DFT results

r²SCAN run on γ-CuTi-type AgTi, +1.6% [110] uniaxial strain finished: lowest zone-centre optic mode frequency (negative when imaginary) = 89.19 1/cm
GGA-PBEsol run on In3GaAs4 (indium gallium arsenide) (Pmm2) finished: lowest zone-centre optic mode frequency (negative when imaginary) = 46.83 1/cm, mean κ_lat (T = 300 K) = 14.40 W/m-K, direction-averaged lattice contribution to the thermal conductivity at 300 K with every element isotopically pure = 14.44 W/m-K; vs experiment: Ga0.25In0.75As (alloy, F-43m): thermal conductivity = 0.08 W/(cm K), or 8 W/(m K) (polycrystal, 300 K)
GGA-PBEsol run on RuSn2 (I4/mcm), +1.6% biaxial strain in the (100) plane finished: lowest zone-centre optic mode frequency (negative when imaginary) = 75.56 1/cm
rVV10 run on C4Cl3CoO4Si (R3) finished: lowest zone-centre optic mode frequency (negative when imaginary) = 57.93 1/cm
PET-OMat-S (machine-learned potential) run on intermetallic Mg2Pd2Ga (Immm) finished: lowest zone-centre optic mode frequency (negative when imaginary) = 50.69 1/cm
PET-OMAD-S (machine-learned potential) run on LuMoO4Br (P-1), -1.6% uniaxial strain along [001] finished: lowest zone-centre optic mode frequency (negative when imaginary) = 53.86 1/cm
r²SCAN run on C4HfNbSi2 (P3m1), biaxially strained by -0.75% in the (0001) plane finished: lowest zone-centre optic mode frequency (negative when imaginary) = 52.91 1/cm
GGA-PBEsol run on CaB2SnO6 (R-3c) finished: lowest zone-centre optic mode frequency (negative when imaginary) = 59.79 1/cm
r²SCAN run on YAgSSe (P21) finished: lowest zone-centre optic mode frequency (negative when imaginary) = 36.55 1/cm, mean clamped-ion dielectric constant = 7.407, orientationally averaged refractive index in the long-wavelength limit = 2.722
r²SCAN run on Ga3AlP2As2 (R3m), +3% biaxial strain in the (11-20) plane finished: lowest zone-centre optic mode frequency (negative when imaginary) = 59.14 1/cm
HSE run on intermetallic Nb4Ni (Fmmm) finished: lowest zone-centre optic mode frequency (negative when imaginary) = 71.58 1/cm
r²SCAN run on Mg3ZnTe4 (R-3m) finished: lowest zone-centre optic mode frequency (negative when imaginary) = -25.37 1/cm
GGA-PBEsol run on Ba4Zr3PbO12 (barium zirconium lead oxide) (Im-3m) finished: lowest zone-centre optic mode frequency (negative when imaginary) = -43.39 1/cm, mean clamped-ion dielectric constant = 5.044, orientationally averaged refractive index in the long-wavelength limit = 2.246, birefringence n_∥ − n_⊥ relative to the optic axis = 0.000
GGA-PBEsol run on CsKAuP (cesium potassium gold phosphide) (P2_1/m) finished: lowest zone-centre optic mode frequency (negative when imaginary) = 34.72 1/cm
GGA-PBEsol run on Ru4Cu3NiP4 (ruthenium copper nickel phosphide) (P-43m) finished: lowest zone-centre optic mode frequency (negative when imaginary) = 108.2 1/cm
EAM (force field) run on Pt2AgAu5 (I4/mmm), -1% uniaxial strain along [110] finished: lowest zone-centre optic mode frequency (negative when imaginary) = 47.81 1/cm